## PdLaSbO6 in P312
DFT-r2SCAN results
magnetic moment: 0.00 μB per formula unit

## barium palladium platinum antimonide (BaPdPtSb2) in I4/mmm
DFT-r2SCAN results
magnetic moment: 0.00 μB per formula unit

## Co2O(PO4) in C2/c
r2SCAN+U results
magnetic moment: 0.00 μB per formula unit

## Ti2LiNaH2F12 in P1
r2SCAN0 results
magnetic moment: 0.00 μB per formula unit

## TaS2Br2 in Fddd
DFT-r2SCAN results
magnetic moment: 0.00 μB per formula unit

## Re-Co-Tl-Ga compound Re2Co4TlGa in R-3m
DFT-PBEsol results
remark: not the ground state
magnetic moment: 3.42 μB per formula unit

## USbS in P4/nmm
DFT-HSE06 results
magnetic moment: 2.90 μB per formula unit

## thorium tin telluride (ThSnTe) in P4/nmm
DFT-r2SCAN results
magnetic moment: 0.00 μB per formula unit

## K3Nb3O12B2 in P-62m
r2SCAN+rVV10 results
magnetic moment: 0.00 μB per formula unit

## manganese nitrate in Pa-3
HSE06+D3 results
remark: the magnetic order is undecided
magnetic moment: 0.00 μB per formula unit

## K2NiF4-type distrontium ruthenate
SCAN results
magnetic moment: 2.00 μB per formula unit

## NaGdGe2O6 in C2/c
DFT-r2SCAN results
magnetic moment: 0.00 μB per formula unit

## Cd7ZnNHTe8 in P1
r2SCAN+rVV10 results
magnetic moment: 0.00 μB per formula unit

## nickel palladium fluoride (NiPd2F6) in P4_2/mnm
r2SCAN+U results
magnetic moment: 0.00 μB per formula unit

## Fe2(OH)3Cl in Pm
r2SCAN+rVV10 results
magnetic moment: 8.00 μB per formula unit

## lead titanium niobium oxide (Pb2TiNbO6) in P4/mmm
DFT-PBEsol results
remark: doubtful
magnetic moment: 0.15 μB per formula unit